{"compound": "LuCo", "space_group": "Pm-3m, No. 221", "method": "DFT-LDA", "net magnetic moment [μB per formula unit]": 0.26}
{"compound": "BaYRu4As4", "space_group": "P4/mmm, No. 123", "method": "r²SCAN", "net magnetic moment [μB per formula unit]": 0.00}
{"compound": "ScMoB4", "space_group": "Immm, No. 71", "method": "GGA-PBEsol", "net magnetic moment [μB per formula unit]": 0.00}
{"compound": "Cu2MgSiSe3S", "space_group": "Cm, No. 8", "method": "r²SCAN", "net magnetic moment [μB per formula unit]": 0.00}
{"compound": "Li2Rh3AgBi3", "space_group": "P63/mcm", "method": "r2SCAN+rVV10", "net magnetic moment [μB per formula unit]": 0.00}
{"compound": "B2 CaPd", "method": "r2SCAN+rVV10", "net magnetic moment [μB per formula unit]": 0.00}
{"compound": "Ta2Si2CN4", "space_group": "P-3m1, No. 164", "method": "DFT-LDA", "net magnetic moment [μB per formula unit]": 0.00}
{"compound": "FePt2Ni", "space_group": "P4/mmm, No. 123", "method": "TM", "net magnetic moment [μB per formula unit]": 4.84}
{"compound": "Tl4NpTe4", "space_group": "C2/m, No. 12", "method": "r2SCAN+rVV10", "net magnetic moment [μB per formula unit]": 0.00}
{"compound": "Os4FeGa5", "space_group": "P4/mmm", "method": "GGA-PBEsol", "remark": "another spin order may be lower", "net magnetic moment [μB per formula unit]": 1.00}
{"compound": "MgCu3O4", "space_group": "P-43m, No. 215", "method": "GGA-PBEsol", "net magnetic moment [μB per formula unit]": 0.00}
{"compound": "VOSe", "space_group": "Cmmm, No. 65", "method": "GGA-PBE", "remark": "another spin order may be lower", "net magnetic moment [μB per formula unit]": 1.05}
{"compound": "Ca3Ni2O5", "space_group": "Immm, No. 71", "method": "WC", "remark": "another spin order may be lower", "net magnetic moment [μB per formula unit]": 0.69}
{"compound": "MnZn3", "space_group": "P4/mmm, No. 123", "method": "revPBE", "net magnetic moment [μB per formula unit]": 0.00}
{"compound": "TmFe2In", "space_group": "Fm-3m, No. 225", "method": "r2SCAN+rVV10", "remark": "another spin order may be lower", "net magnetic moment [μB per formula unit]": 6.98}
{"compound": "CaMn2As2", "space_group": "I4/mmm, No. 139", "method": "r²SCAN", "net magnetic moment [μB per formula unit]": 0.00}